First-principles data

crystal	symmetry	functional	remark	top optical phonon [cm⁻¹]
PbAg2MgS4	P-42m	PBEsol	without LO-TO splitting	332